Calculated properties

| crystal | space group | functional | bulk modulus [GPa] |
|---|---|---|---|
| YNb2Ga2 | I4/mmm, #139 | r2SCAN | 115 |
| Mg3WPt12 | P4/mmm, #123 | r2SCAN | 223 |
| Ir2Ge5 | C2/c, #15 | r2SCAN | 145 |
| lead(IV) sulfide | I4/mcm, #140 | r²SCAN+rVV10 | 61 |
| ZnScCrO4 | Imma, #74 | r²SCAN+U | 178 |
| SrLa4P5 | Immm, #71 | r²SCAN+rVV10 | 70 |
| Ti4RhN2 | I4/mmm, #139 | PBEsol | 225 |
| Mg2CuSn | P21/m, #11 | r2SCAN | 60 |